Simulation summary

1. trigonal SrAgAu2Al2 (P-3m1): r2SCAN meta-GGA DOS at EF 0.26 per eV per atom